Calculated properties

Calculations on InGaPAs (Pmc2_1) with vdW-DF3-opt1 yield a volume of the conventional unit cell (8 atoms) of 193.3 Å³.
Calculations on Li2PbGeSe2S2 (Fmm2) with r²SCAN yield a volume of the conventional unit cell (32 atoms) of 716.5 Å³.